According to PET-OMat-S (machine-learned potential), Al1 Ga2 N4 Sc1 in P-42m has a volume of the conventional unit cell (8 atoms) of 97.63 Å³ and a volume per atom of 12.20 Å³.
At the SevenNet-l3i5 (machine-learned potential) level, Co1 O3 Sn1 in R-3 shows a volume of the conventional unit cell (hexagonal axes) of 354.1 Å³ and a number of atoms in the cell of 30.
At the PBE+D3(BJ) level, Nb3MoS8 in P-6m2 shows a cell volume V (12 atoms) of 220.4 Å³ and a volume per atom of 18.37 Å³.
At the HSE12s level, Au1 Zn2 in C2/m shows a unit-cell volume of 189.5 Å³, a number of formula units Z of 4 and a volume per atom of 15.79 Å³.
According to r2SCAN, Ga1 Mn1 Pd2 in Fm-3m has a unit cell volume (16 atoms) of 234.3 Å³ and a volume per atom of 14.64 Å³.
At the PBEsol level, Nb1 O4 Sc1 in I-4m2 shows a conventional cell volume of 156.5 Å³ and a number of formula units Z of 2.
At the PET-OMat-S (machine-learned potential) level, Ge4 Na2 Ni3 Pd3 in P6/mmm shows a cell volume of 198.8 Å³ and a number of formula units Z of 1.
According to PBEsol, Al2 Mn1 in P4/mmm has a cell volume (3 atoms) of 46.74 Å³.
At the PBEsol level, Ca1 Ga2 N2 P2 Si1 in Fmm2 shows a unit cell volume of 508.5 Å³ and a number of atoms in the cell of 32.
According to PBEsol, Co5 P2 Y2 in P4/mmm has a volume of the unit cell (9 atoms) of 121.6 Å³.
At the r2SCAN level, Lu4 Pb1 Rb1 Te4 in R-3m shows a cell volume V (hexagonal axes, Z = 3) of 940.8 Å³.
According to PBEsol, Cs1 K1 O4 Sb2 in C2 has a unit cell volume of 354.5 Å³ and a number of formula units Z of 2.